| Formula | Space group | Functional | Remark | Net magnetic moment [μB per formula unit] |
|---|---|---|---|---|
| CoPd | P21/m | r²SCAN | another spin order may be lower | 2.34 |
| Mn$_{5}$Ga | Cmmm | N12 | other calculations of this phase find no net moment | 3.60 |
| Th(PO4)F | P21/m | r²SCAN | - | 0.00 |
| Na2ZrSe3 | P63/mcm | GGA-PBE | - | 0.00 |
| RePtAl$_{3}$ | P3m1 | r²SCAN | - | 0.00 |
| orthorhombic NdNi4Si | Cmmm | r²SCAN | other calculations of this phase find no net moment | 3.10 |
| BaZnAsP | P4/nmm | r2SCAN+rVV10 | - | 0.00 |
| Fe2Co3Cu3 | P-4m2 | GGA-PBEsol | another spin order may be lower | 10.09 |
| Hf$_{4}$CN$_{3}$ | Pm$\bar{3}$m | r²SCAN | - | 0.00 |
| BaTe$_{2}$O$_{6}$ | Cmcm | r2SCAN+rVV10 | - | 0.00 |
| WCrSb$_{2}$ | P$\bar{6}$m2 | GGA-PBE | not the ground state | 2.74 |
| Sr$_{3}$Mn$_{2}$O$_{8}$ | R$\bar{3}$m | GGA-PBEsol | other calculations of this phase find no net moment | 4.00 |
| LiInSeS | P3m1 | r²SCAN | - | 0.00 |
| Au$_{10}$Ga$_{2}$Al$_{33}$N$_{35}$ | P3m1 | r²SCAN | - | 0.71 |
| Mn$_{2}$Ni$_{3}$Pt$_{3}$ | R$\bar{3}$m | r²SCAN | - | 10.58 |
| Nb$_{3}$Au$_{2}$ | I4/mmm | r²SCAN | - | 0.00 |
| KZn4As2P | P4/mmm | r2SCAN+rVV10 | - | 0.00 |
| Fe6NiRh | I4/mmm | r²SCAN | - | 19.01 |
| SrBiUO$_{2}$ | I4mm | r²SCAN | - | 1.86 |
| Cu$_{8}$MnAl$_{7}$O$_{16}$ | C2/m | B3LYP | the magnetic order is undecided | 4.00 |
| CuMnO$_{2}$ | P$\bar{1}$ | vdW-DF-cx | - | 0.00 |
| Mn$_{4}$FeNi$_{3}$ | Fmm2 | r²SCAN | doubtful: the cell isn't fully relaxed; another spin order may be lower | 4.20 |
| rokühnite (H$_{4}$FeO$_{2}$Cl$_{2}$) | - | HSE | other calculations of this phase find no net moment | 4.00 |
| Pt$_{6}$Mn$_{5}$Cu | C2/m | r²SCAN | not the ground state | 22.40 |